Simulation summary

HfSc2Ru3 (P4/mmm)
functional: r²SCAN
cell volume V (Z = 1): 98.78 Å³
volume per atom: 16.46 Å³

Ti6Tl2O (Fm-3m)
functional: SevenNet-0 (machine-learned potential)
unit cell volume: 599.4 Å³
number of atoms in the cell: 36

ZnSnO3 (C2/m)
functional: GGA-PBEsol
unit cell volume (20 atoms): 270.0 Å³

Ta6FeIr (Pm-3)
functional: r²SCAN
unit-cell volume: 132.5 Å³
number of atoms in the cell: 8
volume per atom: 16.56 Å³

Fr2WOCl5 (I4mm)
functional: HSE12
unit cell volume (Z = 2): 584.8 Å³

Ba5Cr3O13 (P21)
functional: r2SCAN+U
unit-cell volume: 740.5 Å³
number of formula units Z: 2
volume per atom: 17.63 Å³

MgCePd2P2 (P-3m1)
functional: GGA-PBEsol
unit cell volume (6 atoms): 101.7 Å³

HfZrC2 (P4/mmm)
functional: GGA-PBE
unit-cell volume (4 atoms): 51.32 Å³

Ca2NiGe2 (C2/m)
functional: GGA-PBEsol
cell volume V: 402.6 Å³
number of atoms in the cell: 20
volume per atom: 20.13 Å³

Hg4CdAs2I4 (P21)
functional: r2SCAN+rVV10
unit cell volume (Z = 2): 752.4 Å³

Hf2MoRe3 (Ama2)
functional: r²SCAN
cell volume (Z = 4): 415.4 Å³
volume per atom: 17.31 Å³

Ti2C (R-3m)
functional: GGA-PBEsol
conventional cell volume (hexagonal axes, Z = 3): 115.6 Å³
volume per atom: 12.84 Å³

W2Mo (Fmmm)
functional: GGA-PBEsol
conventional cell volume (Z = 4): 187.2 Å³

Co3SnTe5 (P2/m)
functional: r²SCAN
volume of the unit cell (Z = 2): 387.5 Å³

TaCoCuAl (P4mm)
functional: GGA-PBE
unit-cell volume (Z = 1): 54.15 Å³

CrAs2 (P-6m2)
functional: r²SCAN
conventional cell volume: 51.41 Å³
number of atoms in the cell: 3

BaAgAl (P4/nmm)
functional: r2SCAN+SOC
cell volume V: 178.4 Å³
number of atoms in the cell: 6
volume per atom: 29.73 Å³

CoNi3Al4 (R-3m)
functional: GGA-PBE
volume of the unit cell (hexagonal axes): 289.4 Å³
number of formula units Z: 3

TaNiCo2Cu2 (Imm2)
functional: EAM (force field)
unit-cell volume: 148.7 Å³
number of atoms in the cell: 12

MgPtCuIn (F-43m)
functional: PET-OMAD-S (machine-learned potential)
unit cell volume (16 atoms): 256.1 Å³

Cs2Pb2Cl3Br3 (Cm)
functional: MACE-MPA-0 (machine-learned potential)
cell volume (20 atoms): 822.2 Å³

Cs6Au3Br2Cl (C2/m)
functional: r2SCAN+rVV10
unit cell volume: 1090 Å³
number of atoms in the cell: 24

NbB (Fm-3m)
functional: GGA-PBEsol
unit-cell volume (8 atoms): 95.75 Å³

MnNi (P4/mmm)
functional: MACE-MPA-0 (a learned potential that was trained on PBE), at its own relaxed structure and not DFT's
remark: in space group Pm-3m
unit cell volume: 25.26 Å³
number of atoms in the cell: 2

ScBi2AsSe4Te2 (Cm)
functional: r2SCAN+D3(BJ)
conventional cell volume (Z = 2): 563.9 Å³
volume per atom: 28.20 Å³

wurtzite HgS
functional: GGA-PBEsol
unit-cell volume (Z = 2): 102.5 Å³

Sn6SeTe5 (C2/m)
functional: GGA-PBEsol
conventional cell volume (Z = 2): 726.4 Å³

Na4Br3Cl (Pm-3m)
functional: MACE-MPA-0 (machine-learned potential)
conventional cell volume: 213.0 Å³
number of formula units Z: 1

SrLaGaZrO6 (Pc)
functional: r²SCAN
unit cell volume (20 atoms): 256.4 Å³
volume per atom: 12.82 Å³

Pd2Zn3 (P-3m1)
functional: r2SCAN+D3(BJ)
cell volume: 77.72 Å³
number of atoms in the cell: 5

Pr4Co2O9 (P2)
functional: r2SCAN+U
unit cell volume: 188.8 Å³
number of formula units Z: 1

CsIn4Cl5 (I4/m)
functional: r²SCAN
unit-cell volume (Z = 2): 704.3 Å³
volume per atom: 35.21 Å³